Computed values

hexagonal Ir1 Sc1 Zn1 (P-62m) by r²SCAN -> states at Fermi level with spin-orbit coupling 0.60 per eV per atom, cohesive energy with spin-orbit coupling 4.67 eV/atom
monoclinic Au2 Cs2 O1 Tl2 (C2/m) by r²SCAN -> states at Fermi level with spin-orbit coupling 0.45 per eV per atom
monoclinic Ca3 In2 Sn4 (C2/m) by r²SCAN -> states at Fermi level with spin-orbit coupling 0.18 per eV per atom
rhombohedral Ag1 Al1 Au4 Sc2 (R-3m) by r²SCAN -> states at Fermi level with spin-orbit coupling 0.45 per eV per atom
tetragonal Cu1 Ga3 Ir4 (I4/mmm) by r²SCAN -> states at Fermi level with spin-orbit coupling 0.30 per eV per atom
HfZr3Sn2 (P-4m2) by r²SCAN -> states at Fermi level with spin-orbit coupling 0.66 per eV per atom
tetragonal C1 La2 Sb2 Sc2 (I4/mmm) by r²SCAN -> states at Fermi level with spin-orbit coupling 0.63 per eV per atom
BaHg2Tl2 (P42/mnm) by r²SCAN -> states at Fermi level with spin-orbit coupling 0.44 per eV per atom
monoclinic Ce2 N6 Pu3 U1 (C2/m) by r²SCAN -> states at Fermi level with spin-orbit coupling 0.70 per eV per atom
hexagonal Ge1 In1 Ir2 Mg4 (P-6m2) by r²SCAN -> states at Fermi level with spin-orbit coupling 0.54 per eV per atom
hexagonal Cu2 Te1 Y2 (P-6m2) by r²SCAN -> states at Fermi level with spin-orbit coupling 0.62 per eV per atom
monoclinic Au2 Ga2 Pd1 (C2/m) by r²SCAN -> states at Fermi level with spin-orbit coupling 0.24 per eV per atom
Sr2Sb2Te (I4/mmm) by r²SCAN+rVV10 -> states at Fermi level with spin-orbit coupling 0.19 per eV per atom
tetragonal Bi1 Sc1 Zr1 (I4/mmm) by r²SCAN -> states at Fermi level with spin-orbit coupling 1.07 per eV per atom
tetragonal Bi4 Si1 Y5 (I4/m) by r²SCAN+rVV10 -> states at Fermi level with spin-orbit coupling 0.23 per eV per atom
tetragonal Bi1 In1 Y1 (I4/mmm) by r²SCAN+rVV10 -> states at Fermi level with spin-orbit coupling 0.50 per eV per atom